Crystal, Symmetry, System, observed, Method, Remark, Result
Ta3SBr7, Cm, "Te replacing Br (Te_Br), Wyckoff position 2a (0.44, 0, 0.27)", -, r²SCAN+rVV10 with HSE06 band edges, -, luminescence band width at room temperature for capture of a hole by the defect with charge -1 0.24 eV
CuAl2SnSiAs5, P1, -, -, r²SCAN, -, cell volume per atom 22.9 Å3/atom
Ba2ZnCl6, P2_1/c, -, -, r²SCAN+rVV10, -, DOS effective mass md* of the conduction band 0.72 m₀; effective density of states in the conduction band at room temperature 1.5e+19 cm⁻³; energy distance from the lowest conduction band to the next 0.46 eV; hole effective mass mh* 5.4 m₀; valence band DOS mass 6.1 m₀; valence band effective density of states Nv at room temperature 3.8e+20 cm⁻³
Sc3Fe3Si2B, P-62m, -, -, r²SCAN, -, site magnetic moment (max.) 2.62 μB; μ_0M_s 0.00 T; magnitude of the spin polarisation of the Fermi-level density of states 0.00 %; energetic preference for ferromagnetism over the lowest-lying alternative ordering -6 meV per magnetic atom
Cu3Si2, R-3m, -, -, N12, doubtful: it includes the strain energy of another functional's geometry, formation energy from the elements -0.07 eV per atom
tetragonal barium peroxide, -, -, formation enthalpy -629.7 kJ/mol (298 K), AM05, -, formation energy from the elements -2.01 eV per atom
MgZnO2, P4/mmm, under uniaxial strain of -1% in the [110] direction, -, LDA, -, cell volume per atom 9.2 Å3/atom
Sc4Cu3Ga, R-3m, -, -, r²SCAN, -, electronic DOS at the Fermi energy 0.68 per eV per atom